DFT results

compound & symmetry & functional & result \\
\hline
antiperovskite MgCo$_{3}$C & Pm$\bar{3}$m & DFT-r2SCAN & unit-cell volume (5 atoms) 53.45 Å³; volume per atom 10.69 Å³ \\
Tl2HgTiSe4 & I-42m & r²SCAN+rVV10 & unit cell volume 429.1 Å³; number of atoms in the cell 16 \\
As2 O1 Si2 & Cmc2$_{1}$ & DFT-PBEsol & volume of the conventional unit cell (20 atoms) 395.1 Å³ \\
alpha-cristobalite SiO$_{2}$ & P4$_{1}$2$_{1}$2 & non-SCC DFTB (tight binding) & volume of the conventional unit cell 162.2 Å³; number of formula units Z 4; volume per atom 13.52 Å³ \\
Cs4GaVP4 & I222 & DFT (LDA) & volume of the unit cell 615.4 Å³; number of atoms in the cell 20; volume per atom 30.77 Å³ \\
Ta2WB6 & R-3m & rSCAN & conventional cell volume (hexagonal axes, Z = 3) 243.5 Å³ \\
O6 Rb1 Sc1 Se2 & P6$_{3}$mc & MS2 & unit cell volume 338.8 Å³; number of formula units Z 2 \\
Ca1 Ga2 O7 Sb2 & R32 & DFT-PBEsol & conventional cell volume (hexagonal axes) 566.6 Å³; number of atoms in the cell 36 \\
Ge7 Si1 & P$\bar{4}$m2 & rSCAN & unit cell volume 180.0 Å³; number of formula units Z 1; volume per atom 22.50 Å³ \\
Au1 Pd2 Ti1 & P4/mmm & DFT-r2SCAN & cell volume (Z = 1) 63.16 Å³ \\
Hf1 Si4 Ta3 & Pm & MACE-MPA-0 (machine-learned potential) & volume of the conventional unit cell 248.8 Å³; number of formula units Z 2 \\
In1 Te1 & I4/mcm & SevenNet-0 (machine-learned potential) & unit cell volume (Z = 8) 543.2 Å³ \\
At2 Mg1 & I$\bar{4}$2d & DFT-PBEsol & unit-cell volume (Z = 4) 517.1 Å³ \\
Ag1 Hf1 Pd6 & Amm2 & DFT-r2SCAN & cell volume V (Z = 6) 753.1 Å³ \\
CaCu2In & R-3m & r²SCAN+D4 & cell volume (hexagonal axes, Z = 3) 247.6 Å³ \\
alpha-ZrSi & Pnma & r²SCAN+SOC & cell volume (Z = 4) 141.3 Å³ \\